First-principles data

When Sn replacing Bi (Sn(Bi)) in trigonal BaBiSbO6 in P-31c, #163 is calculated with r2SCAN with HSE06 band edges (remark: further charges may be stable), the zero phonon line (electron capture at charge 0) is 1.64 eV, the relaxation energy (electron capture at charge 0) is 1.36 eV, the mean phonon energy (electron capture at charge 0) is 55 meV, the lower bound on the Huang Rhys factor (electron capture at charge 0) is 24.9 and the classical barrier to nonradiative capture (electron capture at charge 0) is 0.01 eV.

When the Si self-interstitial (Si(i)) in pseudowollastonite (calcium metasilicate) in C2/c, #15 is calculated with r2SCAN with HSE06 band edges (remark: further charges may be stable), the zero phonon line (hole capture at charge 0) is 4.53 eV, the relaxation energy (hole capture at charge 0) is 1.64 eV, the mean phonon energy (hole capture at charge 0) is 71 meV, the lower bound on the Huang Rhys factor (hole capture at charge 0) is 22.9, the classical barrier to nonradiative capture (hole capture at charge 0) is 1.28 eV and the emission peak if radiative (hole capture at charge 0) is 2.89 eV.

We ran r2SCAN with HSE06 band edges on the Li interstitial (Li(i)) in orthorhombic zirconium pyrophosphate in Pnnm, #58 (remark: further charges may be stable; The perfect crystal gains by a distortion that a defect or a carrier set off in another calculation, so it is probably unstable at 0 K, and these numbers are for the undistorted form) and found that its zero phonon line (hole capture at charge 0) is 4.63 eV, its relaxation energy (hole capture at charge 0) is 1.13 eV, its mean phonon energy (hole capture at charge 0) is 104 meV, its lower bound on the Huang Rhys factor (hole capture at charge 0) is 10.9, its classical barrier to nonradiative capture (hole capture at charge 0) is 2.69 eV and its emission peak if radiative (hole capture at charge 0) is 3.49 eV.

When Zn vacancy in spinel ZnIn2O4 in Fd-3m is calculated with r2SCAN with HSE06 band edges, the zero phonon line (electron capture at charge -1) is 1.44 eV, the relaxation energy (electron capture at charge -1) is 0.77 eV, the mean phonon energy (electron capture at charge -1) is 53 meV, the lower bound on the Huang Rhys factor (electron capture at charge -1) is 14.6, the classical barrier to nonradiative capture (electron capture at charge -1) is 0.14 eV and the emission peak if radiative (electron capture at charge -1) is 0.67 eV.

We ran r2SCAN with HSE06 band edges on Sb on Ge's site in Ca2GeSiN4 in I-4 (remark: further charges may be stable) and found that its zero phonon line (hole capture at charge -1) is 2.88 eV, its relaxation energy (hole capture at charge -1) is 0.90 eV, its mean phonon energy (hole capture at charge -1) is 59 meV, its lower bound on the Huang Rhys factor (hole capture at charge -1) is 15.4, its classical barrier to nonradiative capture (hole capture at charge -1) is 1.08 eV and its emission peak if radiative (hole capture at charge -1) is 1.98 eV.

When a vacancy on the S sublattice (V(S)) in tetragonal strontium trisulfide in P-421m, #113 (crystallographic site 4e, x/a = 0.18, y/b = 0.68, z/c = 0.47) is calculated with r2SCAN with HSE06 band edges (remark: further charges may be stable), the zero phonon line (electron capture at charge +1) is 2.12 eV, the relaxation energy (electron capture at charge +1) is 0.31 eV, the mean phonon energy (electron capture at charge +1) is 32 meV, the lower bound on the Huang Rhys factor (electron capture at charge +1) is 9.8, the classical barrier to nonradiative capture (electron capture at charge +1) is 2.67 eV and the emission peak if radiative (electron capture at charge +1) is 1.82 eV.

When Al on the Sb site (Al(Sb)) in orthorhombic Sr3AlSb3 in Cmce, #64 (8f site at (0, 0.21, 0.39)) is calculated with r2SCAN+rVV10 with HSE06 band edges, the zero phonon line (electron capture at charge 0) is 0.55 eV, the relaxation energy (electron capture at charge 0) is 0.28 eV, the mean phonon energy (electron capture at charge 0) is 18 meV, the lower bound on the Huang Rhys factor (electron capture at charge 0) is 15.9 and the classical barrier to nonradiative capture (electron capture at charge 0) is 0.07 eV.

We ran r2SCAN with HSE06 band edges on Mn replacing Te (Mn(Te)) in orthorhombic tellurium dioxide in Fdd2, #43 and found that its zero phonon line (hole capture at charge -2) is 2.46 eV, its relaxation energy (hole capture at charge -2) is 1.13 eV, its mean phonon energy (hole capture at charge -2) is 57 meV, its lower bound on the Huang Rhys factor (hole capture at charge -2) is 19.8, its classical barrier to nonradiative capture (hole capture at charge -2) is 0.39 eV and its emission peak if radiative (hole capture at charge -2) is 1.33 eV.